Simulation summary

At the r2SCAN meta-GGA level, the (100) facet of Sc3ZnN (space group Pm-3m, no. 221) (terminated by ScZn over Sc2N) shows a work function φ of 2.88 eV.
According to r2SCAN meta-GGA, Nb14MoGa (space group P4/mmm, no. 123) has an enthalpy of formation of -0.05 eV per atom.
At the r²SCAN+rVV10 shifted to the HSE06 gap level, Rb4HgBi2 (space group R-3m, no. 166) shows a calculated energy difference ΔE (absorption onset minus band gap) of 0.60 eV, an absorption threshold for vertical transitions at α = 10 μm⁻¹ of 2.07 eV, an optical absorption coefficient for vertical transitions at a wavelength of 589 nm of 13 per μm and a η_max of an ideal 0.5 μm thick solar cell (direct transitions only) of 18.8 %.
At the r²SCAN, from the elastic constants level, MgZn2Se3 (space group Cc, no. 9) shows a longitudinal sound velocity vl (polycrystalline average) of 4.50 km s⁻¹, a polycrystalline transverse sound velocity of 2.32 km s⁻¹ and an elastic Debye temperature of 266 K.
At the r²SCAN+rVV10 level, Hg3AsSe4Br (space group P6_3mc, no. 186) shows an effective hole mass parallel to the ab plane of 6.9 mₑ and a hole effective mass along [001] of 0.66 mₑ.
At the r²SCAN+rVV10 level, RbAgPb2Cl7 (space group I-4m2, no. 119) shows a calculated band-gap energy of 0.00 eV.
At the HSE06+BSE level, MgY2HfO6 (space group R3, no. 146) shows a binding energy of the first direct exciton of 0.712 eV, a lowest optically allowed excitonic transition energy of 5.873 eV, a photon energy at which the absorption coefficient reaches 10 μm⁻¹ of 5.777 eV, a reflectance at 589 nm of 12.07 % and a refractive index at 589 nm of 2.064.
According to r2SCAN meta-GGA, Ni2P (space group Fm-3m, no. 225) has a volume-normalised absorption cross-section of a small spherical particle in water over 400–700 nm of 24 μm²/μm³ and a volume-normalised absorption cross-section of a small spherical particle in water over 700–1350 nm of 7.2 μm²/μm³.
At the r2SCAN meta-GGA level, Mo4Mn2Al3C3 (space group C2/c, no. 15) shows a 2p orbital population per C atom (occupied states) of 3.2 and an occupied C 2p band centre relative to EF of -5.46 eV.
At the r2SCAN meta-GGA level, substitutional C on the Si site at the NiSi(212)/Si(001) interface (0.56×10¹⁴ per cm²) (remark: another sort of site lies lower; the contact is strongly strained; an idealized interface; this method failed its lab check) shows a dopant segregation energy (interface minus Si bulk) of -0.31 eV and an interface segregation energy with respect to a bulk-like site in NiSi of -2.32 eV.
According to r2SCAN meta-GGA, the (100) facet of Ca2Bi2O5 (space group P-1, no. 2) (terminated by Bi over O) has a displacement of surface bismuth atoms away from the middle of the slab of -0.22 Å.
According to r2SCAN meta-GGA, Ca2Cu4As3P (space group P-4m2) has a first-neighbor distance r(Cu–As) of 2.38 Å, a first-neighbor distance r(Cu–P) of 2.42 Å and a first-neighbor distance r(Ca–As) of 3.12 Å.
According to r2SCAN meta-GGA, NiPdPtZn (space group I-4m2, no. 119) has an on-site magnetic moment m_Ni of 0.99 μB, an on-site magnetic moment m_Pd of 0.18 μB and an on-site magnetic moment m_Pt of 0.21 μB.
At the HSE06+D3 level, thiospinel CuRh2S4 shows an enthalpy of formation of -0.62 eV per atom.
According to r2SCAN meta-GGA, AgPO3 (space group P2_1/c, no. 14) has an enthalpy of formation of -1.69 eV per atom.
At the r2SCAN meta-GGA level, KLi2PS4 (space group I-42m) shows an ab-plane effective electron mass of 0.70 mₑ and an electron effective mass along the c axis of 0.53 mₑ.